DFT results

1. AgAlTe2 (I-42d): r2SCAN+rVV10 maximum thickness-mode coupling k_t² for longitudinal bulk acoustic waves 0.2 %, highest longitudinal piezoelectric charge constant 2.2 pC/N, piezoelectric coefficient e_33 along the direction of its maximum 0.10 C/m², maximum e31,f 0.13 C/m², g_33,max 26.3 mV m/N, highest thin-film figure of merit for energy harvesting (e31,f²/ε) 0.2 GPa
2. K2Mg3Te4 (Pm): r2SCAN+rVV10 maximum thickness-mode coupling k_t² for longitudinal bulk acoustic waves 1.0 %, highest longitudinal piezoelectric charge constant 16.1 pC/N, piezoelectric coefficient e_33 along the direction of its maximum 0.17 C/m², maximum e31,f 0.23 C/m², g_33,max 175.5 mV m/N, highest thin-film figure of merit for energy harvesting (e31,f²/ε) 0.6 GPa